{"compound": "Sc4C3", "space_group": "I-43d", "system": "interstitial Sc", "method": "r²SCAN with HSE06 band edges", "remark": "further charges may be stable", "zero phonon line (electron capture at charge +2) [eV]": 0.60, "relaxation energy (electron capture at charge +2) [eV]": 0.14, "mean phonon energy (electron capture at charge +2) [meV]": 52, "lower bound on the Huang Rhys factor (electron capture at charge +2)": 2.8, "classical barrier to nonradiative capture (electron capture at charge +2) [eV]": 0.36, "emission peak if radiative (electron capture at charge +2) [eV]": 0.46}
{"compound": "Ga5O12Sc3", "space_group": "No. 230", "system": "oxygen-site nitrogen (N_O)", "method": "r²SCAN with HSE06 band edges", "remark": "further charges may be stable", "zero phonon line (electron capture at charge 0) [eV]": 3.30, "relaxation energy (electron capture at charge 0) [eV]": 1.43, "mean phonon energy (electron capture at charge 0) [meV]": 49, "lower bound on the Huang Rhys factor (electron capture at charge 0)": 29.3, "classical barrier to nonradiative capture (electron capture at charge 0) [eV]": 0.61, "emission peak if radiative (electron capture at charge 0) [eV]": 1.87}
{"compound": "cuprite cuprous oxide", "system": "copper-site cadmium (Cd_Cu)", "method": "HSE06", "zero phonon line (hole capture at charge 0) [eV]": 1.27, "relaxation energy (hole capture at charge 0) [eV]": 0.29, "mean phonon energy (hole capture at charge 0) [meV]": 38, "classical barrier to nonradiative capture (hole capture at charge 0) [eV]": 0.84, "emission peak if radiative (hole capture at charge 0) [eV]": 0.98, "emission width at 300 K (hole capture at charge 0) [eV]": 0.31}
{"compound": "BiO3Y", "space_group": "No. 62", "system": "bismuth antisite on the yttrium site (Bi_Y)", "method": "r²SCAN with HSE06 band edges", "remark": "further charges may be stable", "zero phonon line (electron capture at charge +2) [eV]": 3.18, "relaxation energy (electron capture at charge +2) [eV]": 1.09, "mean phonon energy (electron capture at charge +2) [meV]": 67, "lower bound on the Huang Rhys factor (electron capture at charge +2)": 16.3, "classical barrier to nonradiative capture (electron capture at charge +2) [eV]": 1.01, "emission peak if radiative (electron capture at charge +2) [eV]": 2.10}
{"compound": "GaInN2", "space_group": "No. 122", "system": "nitrogen-site carbon (C_N)", "method": "r²SCAN with HSE06 band edges", "zero phonon line (hole capture at charge -1) [eV]": 0.98, "relaxation energy (hole capture at charge -1) [eV]": 0.24, "mean phonon energy (hole capture at charge -1) [meV]": 43, "lower bound on the Huang Rhys factor (hole capture at charge -1)": 5.6, "classical barrier to nonradiative capture (hole capture at charge -1) [eV]": 0.57, "emission peak if radiative (hole capture at charge -1) [eV]": 0.74}
{"compound": "bismuth selenide", "space_group": "No. 12", "system": "bismuth-site nickel (Ni_Bi), site 4i at 0.02 0 0.29", "method": "r²SCAN+rVV10 with HSE06 band edges", "zero phonon line (electron capture at charge 0) [eV]": 0.43, "relaxation energy (electron capture at charge 0) [eV]": 0.39, "mean phonon energy (electron capture at charge 0) [meV]": 16, "lower bound on the Huang Rhys factor (electron capture at charge 0)": 24.8, "classical barrier to nonradiative capture (electron capture at charge 0) [eV]": 0.00}
{"compound": "α-ZnP2O6", "space_group": "C2/c", "system": "O vacancy, site 8f at 0.15 0.49 0.46", "method": "r²SCAN with HSE06 band edges", "remark": "further charges may be stable", "zero phonon line (hole capture at charge -1) [eV]": 5.49, "relaxation energy (hole capture at charge -1) [eV]": 1.80, "mean phonon energy (hole capture at charge -1) [meV]": 63, "lower bound on the Huang Rhys factor (hole capture at charge -1)": 28.5, "classical barrier to nonradiative capture (hole capture at charge -1) [eV]": 1.89, "emission peak if radiative (hole capture at charge -1) [eV]": 3.69}
{"compound": "HgMg2Te3", "space_group": "No. 9", "system": "missing mercury atom (V_Hg)", "method": "r²SCAN+rVV10 with HSE06 band edges", "remark": "further charges may be stable", "zero phonon line (electron capture at charge -1) [eV]": 1.07, "relaxation energy (electron capture at charge -1) [eV]": 0.39, "mean phonon energy (electron capture at charge -1) [meV]": 22, "lower bound on the Huang Rhys factor (electron capture at charge -1)": 17.6, "classical barrier to nonradiative capture (electron capture at charge -1) [eV]": 0.29, "emission peak if radiative (electron capture at charge -1) [eV]": 0.68}
{"compound": "FePS", "space_group": "No. 14", "system": "sulfur-site oxygen (O_S)", "method": "r²SCAN with HSE06 band edges", "remark": "further charges may be stable", "zero phonon line (hole capture at charge +1) [eV]": 0.60, "relaxation energy (hole capture at charge +1) [eV]": 0.34, "mean phonon energy (hole capture at charge +1) [meV]": 32, "lower bound on the Huang Rhys factor (hole capture at charge +1)": 10.7, "classical barrier to nonradiative capture (hole capture at charge +1) [eV]": 0.05}
{"compound": "γ-manganese tetraphosphide", "system": "phosphorus-site arsenic (As_P), site 4a at 0.2 0.25 0.44", "method": "r²SCAN with HSE06 band edges", "zero phonon line (hole capture at charge -1) [eV]": 1.32, "relaxation energy (hole capture at charge -1) [eV]": 0.38, "mean phonon energy (hole capture at charge -1) [meV]": 38, "lower bound on the Huang Rhys factor (hole capture at charge -1)": 10.0, "emission peak if radiative (hole capture at charge -1) [eV]": 0.95}
{"compound": "O8SiSn6", "space_group": "No. 216", "system": "missing oxygen atom (V_O), site 16e at 0.9 0.9 0.9", "method": "r²SCAN with HSE06 band edges", "remark": "further charges may be stable; The perfect crystal gains by a distortion that a defect or a carrier set off in another calculation, so it is probably unstable at 0 K, and these numbers are for the undistorted form", "zero phonon line (electron capture at charge +1) [eV]": 1.41, "relaxation energy (electron capture at charge +1) [eV]": 0.35, "mean phonon energy (electron capture at charge +1) [meV]": 54, "classical barrier to nonradiative capture (electron capture at charge +1) [eV]": 0.79, "emission peak if radiative (electron capture at charge +1) [eV]": 1.06, "emission width at 300 K (electron capture at charge +1) [eV]": 0.37}
{"compound": "Cd4TeSeS2", "space_group": "I-42m", "system": "Fe on Cd's site", "method": "r²SCAN+rVV10 with HSE06 band edges", "zero phonon line (electron capture at charge +1) [eV]": 0.84, "relaxation energy (electron capture at charge +1) [eV]": 0.24, "mean phonon energy (electron capture at charge +1) [meV]": 26, "lower bound on the Huang Rhys factor (electron capture at charge +1)": 9.2, "classical barrier to nonradiative capture (electron capture at charge +1) [eV]": 0.39, "emission peak if radiative (electron capture at charge +1) [eV]": 0.61}